Computed values

With r2SCAN+rVV10, we obtain for Cr2Se3 (space group C2/m) (remark: the magnetic order is undecided) a magnetic moment per formula unit of 6.0 μB.
Calculations on BaTa<sub>3</sub>Zn<sub>5</sub> (space group P2/c) with DFT-r2SCAN yield a magnetic moment per formula unit of 0.00 μB.
Calculations on CoBr2 (space group P-3m1) with r2SCAN+U+rVV10 (remark: in its own antiferromagnetic order) yield a magnetic moment per formula unit of 0.00 μB.
Calculations on GaAlO<sub>3</sub> (space group Pna2<sub>1</sub>) with r2SCAN+rVV10 yield a magnetic moment per formula unit of 0.00 μB.
With DFT-r2SCAN, we obtain for AuSi<sub>3</sub>C<sub>4</sub>As (space group P3m1) a magnetic moment per formula unit of 0.00 μB.
Calculations on SrW5Ge3 (space group P-1) with DFT-r2SCAN yield a magnetic moment per formula unit of 0.00 μB.
Calculations on Fe2B (space group I4/mcm) with DFT (LDA) yield a magnetic moment per formula unit of 3.61 μB.
With r2SCAN+rVV10, we obtain for CsNbO<sub>2</sub>F<sub>2</sub> (space group P31m) a magnetic moment per formula unit of 0.00 μB.
Calculations on trirutile Cr<sub>2</sub>TeO<sub>6</sub> with DFT-r2SCAN yield a magnetic moment per formula unit of 0.00 μB.
Calculations on beta-MoB2 (space group R-3m) with DFT-r2SCAN yield a magnetic moment per formula unit of 0.00 μB.
Calculations on LiThH4 (space group P4/mmm) with DFT-r2SCAN yield a magnetic moment per formula unit of 0.00 μB.
With DFT-r2SCAN, we obtain for Nb<sub>6</sub>Si<sub>5</sub> (space group Ibam) a magnetic moment per formula unit of 0.00 μB.
Calculations on Na<sub>2</sub>Mn<sub>2</sub>Si<sub>2</sub>O<sub>7</sub> (space group C2) with DFT-PBEsol yield a magnetic moment per formula unit of 0.00 μB.
With WC, we obtain for ZnIrF<sub>6</sub> (space group R-3) a magnetic moment per formula unit of 0.99 μB.
Calculations on CoPd<sub>3</sub> (space group Pnma) with DFT-r2SCAN yield a magnetic moment per formula unit of 3.06 μB.
Calculations on Li11N4 (space group P-6m2) with DFT-r2SCAN yield a magnetic moment per formula unit of 1.00 μB.
Calculations on rutile TiO2 (space group P42/mnm) with DFT-PBE yield a magnetic moment per formula unit of 0.00 μB.
With r2SCAN+rVV10, we obtain for Ti<sub>6</sub>ON<sub>2</sub> (space group P-31m) a magnetic moment per formula unit of 0.00 μB.
With DFT-r2SCAN, we obtain for Ag<sub>2</sub>CdSiSeS<sub>3</sub> (space group Cm) a magnetic moment per formula unit of 0.00 μB.
Calculations on Na<sub>2</sub>ReBr<sub>6</sub> (space group Fm-3m) with r2SCAN+rVV10 yield a magnetic moment per formula unit of 0.00 μB.
With DFT-r2SCAN, we obtain for Li<sub>18</sub>Be<sub>8</sub>O<sub>17</sub> (space group C2) a magnetic moment per formula unit of 0.00 μB.
Calculations on Rh<sub>3</sub>Pd<sub>3</sub>AsTe<sub>2</sub> (space group P-62m) with DFT-PBE yield a magnetic moment per formula unit of 0.00 μB.
With DFT-PBE, we obtain for Sc<sub>5</sub>Ni<sub>4</sub>Sb<sub>5</sub> (space group I-4) a magnetic moment per formula unit of 0.00 μB.
With DFT-r2SCAN, we obtain for Li<sub>3</sub>CdNb<sub>2</sub>O<sub>4</sub> (space group R-3m) a magnetic moment per formula unit of 0.00 μB.